When K$_{2}$Ca$_{4}$Si$_{8}$O$_{21}$ in P-1, No. 2 is calculated with diffusion Monte Carlo on cohesion (with LDA's fixed nodes, against r2SCAN), the ΔE$_{coh}$ (DMC − DFT) is 0.00 eV per atom. We ran diffusion Monte Carlo on cohesion (with LDA's fixed nodes, against r2SCAN+rVV10) on SrC$_{2}$ (strontium carbide) in C2/m, No. 12 and found that its ΔE$_{coh}$ (DMC − DFT) is -0.11 eV per atom. We ran diffusion Monte Carlo on cohesion (with LDA's fixed nodes, against r2SCAN) on Sr(OH)F (strontium hydroxyfluoride) in P2$_{1}$/m, No. 11 and found that its ΔE$_{coh}$ (DMC − DFT) is -0.02 eV per atom.